DFT results

Crystal & Space group & Functional & Result \\
\hline
CrFeBa2O5 & Ima2, orthorhombic & r²SCAN+U & magnetic moment 0.00 Bohr magnetons per atom \\
Hf4GeSb7 & Pm, monoclinic & r2SCAN & stiffness matrix element C11 158 GPa; stiffness matrix element C12 73.1 GPa; stiffness matrix element C13 57.7 GPa; stiffness matrix element C22 156 GPa; stiffness matrix element C23 52.8 GPa; stiffness matrix element C33 184 GPa \\